First-principles data

According to PBE, tetragonal SmNi2Sb2 (#129) has a unit cell volume (Z = 2) of 197.9 Å³.
At the r²SCAN level, Bi8Al7Cr(BO3)16 (P1) shows a unit cell volume of 1063 Å³, a number of atoms in the cell of 80 and a volume per atom of 13.29 Å³.
According to r2SCAN+rVV10, C$_{6}$H$_{14}$Cl$_{2}$CuN$_{6}$O$_{4}$ (P2$_{1}$/c) has a unit cell volume (66 atoms) of 623.0 Å³ and a volume per atom of 9.440 Å³.
At the r2SCAN+rVV10 level, Sn$_{2}$Ge$_{5}$Te$_{2}$I$_{10}$ (P-3m1) shows a unit cell volume (19 atoms) of 664.2 Å³.
At the r²SCAN level, cubic strontium titanium trioxide shows a unit cell volume (5 atoms) of 59.93 Å³ and a volume per atom of 11.99 Å³.
According to r2SCAN+SOC, NaHgPS$_{4}$ (I-4) has a unit cell volume (14 atoms) of 373.5 Å³.
At the PBEsol level, indium gallium zinc oxide (InGaZnO$_{4}$) (R3m) shows a unit cell volume (hexagonal axes) of 244.5 Å³ and a number of atoms in the cell of 21.
At the r²SCAN level, CaZr$_{7}$Ta$_{8}$C$_{16}$ (P-1) shows a unit cell volume (32 atoms) of 386.6 Å³.
According to r²SCAN, Co$_{2}$RuGa$_{3}$ (P4/mmm) has a unit cell volume of 74.16 Å³, a number of formula units Z of 1 and a volume per atom of 12.36 Å³.
At the r²SCAN level, V$_{7}$W$_{2}$Ge (Cmmm) shows a unit cell volume of 277.8 Å³ and a number of formula units Z of 2.
According to PBE, La3Ge (Pm-3m) has a unit cell volume (4 atoms) of 117.6 Å³.
According to r²SCAN, Pt2Fe5Pd3 (P2/m) has a unit cell volume of 137.9 Å³ and a number of atoms in the cell of 10.
According to r2SCAN+rVV10, alpha-hafnium nitride bromide has a unit cell volume (Z = 2) of 126.0 Å³.
At the r²SCAN level, MgIrSn (F-43m) shows a unit cell volume of 242.5 Å³ and a number of atoms in the cell of 12.
According to r2SCAN+rVV10, GdGaO3 (Pnma) has a unit cell volume of 222.4 Å³, a number of formula units Z of 4 and a volume per atom of 11.12 Å³.
At the PBEsol level, Cs$_{2}$KCrF$_{6}$ (Fm-3m) shows a unit cell volume (40 atoms) of 715.0 Å³.